monoclinic Cs3La2TbTe6 (C2/m, no. 12) | r2SCAN+rVV10 | cell volume V: 997.4 Å³ | number of formula units Z: 2
tetragonal RbAuCl2 (I4/mcm, no. 140) | r2SCAN+rVV10 | cell volume V: 460.5 Å³ | number of atoms in the cell: 16
trigonal Ga4NP2As (P3m1, no. 156) | DFT-PBEsol | cell volume V (Z = 1): 147.6 Å³
thiogallate-type cadmium aluminum sulfide | DFT-PBEsol | cell volume V (Z = 2): 309.4 Å³
orthorhombic TiNbGe2 (Cmmm, no. 65) | DFT-r2SCAN | cell volume V: 131.2 Å³ | number of formula units Z: 2 | volume per atom: 16.40 Å³
monoclinic AlGaHfMoO8 (Cm, no. 8) | DFT-PBEsol | cell volume V: 293.8 Å³ | number of atoms in the cell: 24
orthorhombic MgZn3S2Te2 (Amm2, no. 38) | DFT-HSE06 | cell volume V: 400.6 Å³ | number of formula units Z: 2
monoclinic ordered Zr0.5Hf0.5Si (P21/m, no. 11) | PET-MAD-S 1.6 (machine-learned potential) | cell volume V: 138.5 Å³ | number of atoms in the cell: 8
monoclinic Sn5Se6 (C2/m, no. 12) | GAM (remark: doubtful: it relaxed to a cell whose proportions differ from the given one's by over 8%) | cell volume V: 745.2 Å³ | number of formula units Z: 2 | volume per atom: 33.87 Å³
CuAu-ordered AlGaAs2 | PBE+D3(BJ) | cell volume V: 91.87 Å³ | number of formula units Z: 1 | volume per atom: 22.97 Å³
orthorhombic CH3Cl3Sn (Pnma, no. 62) | MACE-MPA-0+D3(BJ) (machine-learned potential) | cell volume V: 667.3 Å³ | number of formula units Z: 4 | volume per atom: 20.85 Å³
tetragonal stannous selenide (I4/m, no. 87) | DFT (LDA) | cell volume V: 485.3 Å³ | number of formula units Z: 8
Cd2AsBr (P-6m2) | PET-OMat-S (machine-learned potential) | cell volume V: 105.2 Å³ | number of atoms in the cell: 4 | volume per atom: 26.29 Å³
triclinic CaNi35Zn44 (P-1, no. 2) | DFT-r2SCAN | cell volume V (80 atoms): 976.8 Å³
Sc3RuSi3 (C2/m) | DFT-r2SCAN | cell volume V: 488.0 Å³ | number of formula units Z: 4
rhombohedral C4Cl3CoO4Pb (R3, no. 146) | rVV10 | cell volume V (hexagonal axes): 779.7 Å³ | number of formula units Z: 3
trigonal CsLi2Ba4As3 (P-3m1, no. 164) | r2SCAN+rVV10 | cell volume V: 410.5 Å³ | number of formula units Z: 1 | volume per atom: 41.05 Å³
rhombohedral MgZnGe2O6 (R3, no. 146) | DFT-PBEsol | cell volume V (hexagonal axes): 296.8 Å³ | number of formula units Z: 3 | volume per atom: 9.894 Å³
tetragonal Cd4Sb2Te (I4/mmm, no. 139) | DFT-HSE06 | cell volume V: 460.3 Å³ | number of atoms in the cell: 14 | volume per atom: 32.88 Å³
tetragonal BeLi2SiTe4 (I-4, no. 82) | DFT-r2SCAN | cell volume V (Z = 2): 441.0 Å³ | volume per atom: 27.56 Å³
monoclinic Sn2MoWO10 (Pm, no. 6) | DFT-PBEsol | cell volume V: 225.3 Å³ | number of formula units Z: 1 | volume per atom: 16.09 Å³
Sr2NiH4 (I4/mmm) | vdW-DF3-opt2 | cell volume V (Z = 2): 196.0 Å³
monoclinic Ba2CN2Br2 (C2/m, no. 12) | PET-OMat-S (machine-learned potential) | cell volume V (14 atoms): 387.9 Å³ | volume per atom: 27.71 Å³
orthorhombic CsCrTa2O7 (Pmc21, no. 26) | PBE+U | cell volume V (22 atoms): 321.9 Å³ | volume per atom: 14.63 Å³
rutile VO2 (P42/mnm) | DFT (LDA) (remark: doubtful) | cell volume V (6 atoms): 55.88 Å³
Cu2NF (P-4m2) | DFT-PBEsol | cell volume V (4 atoms): 45.81 Å³
LiIn (Fd-3m) | revPBE+D3 | cell volume V: 301.0 Å³ | number of atoms in the cell: 16
triclinic RbSCl3 (P-1, no. 2) | r2SCAN+rVV10 | cell volume V (Z = 2): 292.1 Å³
orthorhombic calcium fluoride hydride (Pmc21, no. 26) | DFT-r2SCAN | cell volume V: 145.5 Å³ | number of formula units Z: 4 | volume per atom: 12.12 Å³
orthorhombic ScNb5Mo6 (Immm, no. 71) | DFT-r2SCAN | cell volume V: 404.9 Å³ | number of formula units Z: 2
tetragonal diniobium pentoxide (I4/mmm, no. 139) | DFT-r2SCAN | cell volume V (Z = 2): 263.5 Å³
orthorhombic Zn5Sc3 (Cmmm, no. 65) | DFT-HSE06 | cell volume V (16 atoms): 286.0 Å³